Crystal, Space group, Case, Method, Remark, Result
L12 LuPd₃, -, -, PET-OMAD-S (machine-learned potential), -, G_VRH 72.46 GPa; Young's modulus E in the Hill approximation 187.8 GPa; C11 209.9 GPa; C12 124.8 GPa; C44 103.5 GPa; Voigt-Reuss-Hill Poisson ratio ν_VRH 0.296
SnHfSi₂O₈, Cmm2, -, PET-MAD-S 1.6 (machine-learned potential), -, "G_VRH 143.7 GPa; Young's modulus E in the Hill approximation 359.7 GPa; Voigt-Reuss-Hill Poisson ratio ν_VRH 0.252; longitudinal sound speed in the polycrystalline material 8.037 km/s; speed of sound (shear waves, polycrystal) 4.628 km/s; Debye temperature ΘD from the average sound velocity 711.9 K"
Zn₃Cr₄PaO₁₂, Im3̄, -, r2SCAN+U, -, "L* 51; CIELAB a* (+ red, − green) 2; CIELAB b* 0.00; CIELAB chroma C* 2"
Sr₃MgPt₃, Cmcm, -, r2SCAN, -, "resistivity × MFP, worst axis 30.1 ×10⁻¹⁶ Ω m²"
MgScVS₄, Imma, -, r2SCAN, -, "3d orbital population per Sc atom (occupied states) 1.6; 3d orbital population per V atom (occupied states) 3.5; vanadium 3d band centre (filled states only, valence band top at zero) -1.62 eV; 3p orbital population per S atom (occupied states) 5.0; sulfur 3p band centre (filled states only, valence band top at zero) -2.72 eV"
ScMnNi₂, P4/mmm, -, HSE06, -, calculated band gap Eg 0.00 eV
Pb₆Se₃TeS₂, C2/m, -, HSE06, -, lowest zone-centre optic mode frequency (negative when imaginary) -62.13 1/cm
BaZn₂(AsO₄)₂, R3̄, at 300 K, r2SCAN, -, cubic force at classical thermal amplitudes (% of harmonic) 16; % of heat-carrying phonon scattering from 4ph processes 10; 100 × κC/(κP + κC) 15
C₇H₁₀FO₇PS, P1̄, -, r2SCAN+rVV10, -, formation energy per atom -0.79 eV/atom
Li₂PtF₆, P4₂/mnm, free carriers (electrons), HSE06+SOC, -, S at carrier concentration 1e+18 cm⁻³ and T = 900 K -846 μV K⁻¹; S at carrier concentration 1e+19 cm⁻³ and T = 900 K -647 μV K⁻¹; S at carrier concentration 1e+20 cm⁻³ and T = 900 K -448 μV K⁻¹; S at carrier concentration 1e+21 cm⁻³ and T = 900 K -249 μV K⁻¹
AgIn₃P₂Se₂, P4̄m2, free carriers (electrons), HSE06+SOC, -, maximum power factor divided by relaxation time at 300 K 1.2 ×10¹⁰ W/(m K² s); maximum power factor divided by relaxation time at 600 K 3.2 ×10¹⁰ W/(m K² s); maximum power factor divided by relaxation time at 900 K 5.8 ×10¹⁰ W/(m K² s)
ZrCoAs, F-43m, -, HSE06, -, calculated band gap Eg 1.85 eV
Ti₃PtN, Pmmm, -, PBEsol, without LO-TO splitting, maximum zone-center phonon frequency (no LO-TO splitting) 696 1/cm
VNiB₂, Pnma, -, r2SCAN, -, reflectivity at 450 nm 47 %; reflectivity at 550 nm 52 %; reflectivity at 633 nm 52 %; reflectivity at 650 nm 54 %
BaPdSi, P213, "(111) surface, ending in Pd over 3 Si and, on the other side, ending in Ba over Si", r2SCAN, -, γ_avg 1.01 J/m2; mean surface stress (fxx + fyy)/2 (tension positive) 0.1 N/m
amorphous Sb53Ge9Te38, -, -, r2SCAN+rVV10, a learned potential made the glass, ρ 5.944 g/cc; Young's modulus (Y) 26.091 GPa; mean coordination number 2.877; mean bond length 2.861 Å; formation energy 0.064 eV/atom
Cu3Sn, -, "(001) film, about 10 Å thick, with Ti for the outermost Sn", PBEsol, -, D(E) averaged from about 0.2 eV below to about 0.2 eV above EF 0.729 states/eV per atom
La3Pd2Au3, Cmcm, -, r2SCAN, -, formation energy per atom -0.91 eV/atom
Ba₂CuF₆, Cmce, -, r2SCAN+U, -, minimum Cu–F interatomic distance 1.88 Å; minimum Ba–F interatomic distance 2.60 Å
C₂H₈CoMoN₂O₄, P2₁/c, -, r2SCAN+rVV10, -, energy above the convex hull 78 meV per atom; cohesion energy 4.46 eV/atom; mass density 2.82 g/cc
CaSi/Ge (001) interface, -, -, r2SCAN with HSE06 band edges, -, n-type SBH 0.48 eV; p-type SBH 0.17 eV
Ba₃ZnPtO₆, R3̄c, "point defect Zn(Pt), in the growth that favours it most", r2SCAN with HSE06 band edges, further charges may be stable, defect formation energy E^f for a mid-gap Fermi level -0.03 eV
MoPd₂Ag, P4/mmm, -, r2SCAN, -, average atomic basin volume of molybdenum from Bader analysis 13.8 Å^3; average atomic basin volume of palladium from Bader analysis 16.1 Å^3; average atomic basin volume of silver from Bader analysis 16.0 Å^3
Zr₂TiNi₂Pd₂As₄, Pm, -, r2SCAN, -, 4d orbital population per Pd atom (occupied states) 9.2; occupied Pd 4d band center relative to the Fermi level -3.77 eV; 4s orbital population per As atom (occupied states) 1.6; occupied As 4s band center relative to the Fermi level -12.12 eV; 4p orbital population per As atom (occupied states) 3.8; occupied As 4p band center relative to the Fermi level -4.23 eV